Calculated properties

According to rev-vdW-DF2, rhombohedral GaInSTe in R3m has a unit-cell volume (hexagonal axes) of 345.7 Å³ and a number of formula units Z of 3. At the rSCAN level, trigonal yttrium indium nitride (YIn₂N₃) in P-3m1 shows a unit-cell volume (Z = 1) of 79.51 Å³.